{"formula": "BAsO4", "sg": "I-4", "case": "on the lattice of BPO4", "xc": "PBEsol", "shear modulus (Hill average) [GPa]": 41.41, "Young's modulus (Hill average) [GPa]": 103.9, "elastic constant C11 [GPa]": 132.6, "elastic constant C12 [GPa]": 2.96, "elastic constant C13 [GPa]": 67.35}
{"formula": "B6 Hf2 Mg1", "sg": "R-3m", "xc": "PET-OMAD-S (machine-learned potential)", "shear modulus (Hill average) [GPa]": 187.6, "Young's modulus (Hill average) [GPa]": 431.8, "highest zone-centre vibration of the computed cell [cm⁻¹]": 811.2, "energy of mixing from MgB2 and HfB2 in the P6/mmm structure [meV/atom]": 16.58, "Poisson's ratio (Hill average)": 0.151, "longitudinal speed of sound in a polycrystal [km/s]": 7.319}
{"formula": "Al1 Pt1 W6", "sg": "Pm-3", "xc": "PET-OMAD-S (machine-learned potential)", "shear modulus (Hill average) [GPa]": 132.0, "Young's modulus (Hill average) [GPa]": 341.5, "elastic constant C11 [GPa]": 542.5, "elastic constant C12 [GPa]": 142.7, "elastic constant C44 [GPa]": 99.38, "Poisson's ratio (Hill average)": 0.294}
{"formula": "Hf3MoN4", "sg": "P-6m2", "xc": "PET-OMAD-S (machine-learned potential)", "shear modulus (Hill average) [GPa]": 130.3, "Young's modulus (Hill average) [GPa]": 336.6, "elastic constant C11 [GPa]": 447.8, "elastic constant C12 [GPa]": 176.3, "elastic constant C13 [GPa]": 181.9, "elastic constant C33 [GPa]": 446.2}